Computed values

With PET-OMAD-S (machine-learned potential), we obtain for SnSi₅Ge₆ (P4̄m2, no. 115) a cell volume V of 267.6 Å³ and a number of atoms in the cell of 12. With PET-OMat-S (machine-learned potential), we obtain for Ga₃AlN₂Sb₂ (Cmm2, no. 35) a conventional cell volume of 307.7 Å³, a number of formula units Z of 2 and a volume per atom of 19.23 Å³.